Calculations on GaAlN2 (space group P3m1) with BSE on r2SCAN yield a N K-edge linear dichroism of 1.61 Mb and a BSE depth of the lowest-energy N K-edge XAS peak below the CBM of -1.2 eV.